orthorhombic PdSr<sub>2</sub> (Pnma) / r2SCAN / unit cell volume (12 atoms) 392.6 Å³ / volume per atom 32.72 Å³
cubic Al<sub>2</sub>ClF<sub>25</sub>Sr<sub>10</sub> (Fd-3m) / r2SCAN / volume of the conventional unit cell (304 atoms) 4396 Å³
BaIn2As2 (P63/mmc) / r2SCAN+rVV10 / volume of the unit cell (Z = 2) 298.3 Å³
rock-salt SnS (Fm-3m) / PBE / unit-cell volume 198.9 Å³ / number of formula units Z 4
tetragonal Al<sub>2</sub>Co<sub>3</sub> (P4/mmm) / optPBE-vdW / conventional cell volume 115.6 Å³ / number of formula units Z 2
monoclinic Ag<sub>5</sub>SeTe<sub>2</sub> (C2/c) / PET-MAD-S 1.6 (machine-learned potential) / unit-cell volume 848.8 Å³ / number of formula units Z 4
orthorhombic GeS<sub>3</sub>Sn<sub>2</sub> (Pnma) / r2SCAN+rVV10 / unit cell volume 560.9 Å³ / number of formula units Z 4
triclinic Al<sub>4</sub>CuNa<sub>3</sub>O<sub>8</sub> (P1) / HSE06 / unit-cell volume 196.3 Å³ / number of formula units Z 1 / volume per atom 12.27 Å³
monoclinic O<sub>11</sub>SbScTi<sub>4</sub> (Cm) / PBEsol / volume of the conventional unit cell 404.6 Å³ / number of atoms in the cell 34
orthorhombic AsAu<sub>2</sub>PPb (Amm2) / SevenNet-0 (machine-learned potential) / conventional cell volume (20 atoms) 479.7 Å³ / volume per atom 23.98 Å³
GaAlP2 (P-4m2) / PBEsol / unit cell volume 81.18 Å³ / number of formula units Z 1
NaLiTa2Te4 (C2/m) / PBEsol / cell volume V 372.4 Å³ / number of formula units Z 2 / volume per atom 23.27 Å³
CsAg3S2 (P-3m1) / r2SCAN+rVV10 / unit-cell volume (6 atoms) 173.8 Å³ / volume per atom 28.97 Å³
Heusler InMgPd<sub>2</sub> / PBE / cell volume V (Z = 4) 273.4 Å³
monoclinic zirconium titanate (ZrTiO<sub>4</sub>) (P2/c) / r2SCAN+U / unit cell volume 127.7 Å³ / number of atoms in the cell 12 / volume per atom 10.64 Å³
monoclinic Br<sub>6</sub>K<sub>3</sub>Lu (C2/m) / rev-vdW-DF2 / unit cell volume (Z = 2) 727.8 Å³ / volume per atom 36.39 Å³
monoclinic Cd<sub>4</sub>HgS<sub>4</sub>Te (Cm) / Stillinger-Weber (force field) / unit cell volume 529.1 Å³ / number of formula units Z 2 / volume per atom 26.45 Å³
tetragonal MgTe<sub>4</sub>Zn<sub>3</sub> (I-42m) / r2SCANh / cell volume V 476.8 Å³ / number of atoms in the cell 16 / volume per atom 29.80 Å³
NiAuSn8 (C222) / MACE-MPA-0 (machine-learned potential) / conventional cell volume (Z = 2) 494.3 Å³ / volume per atom 24.71 Å³
rhombohedral Be<sub>10</sub>N<sub>2</sub>O<sub>7</sub> (R3m) / r2SCAN / cell volume (hexagonal axes, Z = 3) 391.0 Å³
cubic BaGd<sub>2</sub>O<sub>4</sub> (Fd-3m) / r2SCAN / cell volume 1026 Å³ / number of formula units Z 8
monoclinic AsP<sub>3</sub>Te<sub>6</sub> (Cm) / rVV10 / cell volume 576.7 Å³ / number of formula units Z 2
monoclinic BiMnRbTe<sub>3</sub> (P2<sub>1</sub>/m) / r2SCAN+rVV10 / unit cell volume 444.7 Å³ / number of formula units Z 2
HgZn5STe5 (P3m1) / PBEsol / cell volume (Z = 1) 329.4 Å³ / volume per atom 27.45 Å³